Simulation summary

perturbation theory (r²SCAN) gives CsGaP2 [P2_12_12_1] an ε_∞ (AMSET input) of 6.6.